Y3AlN (Pm-3m), interchange of one Al atom and one Y atom, charge: 0 / r²SCAN / energy to exchange two nearby atoms: 5.30 eV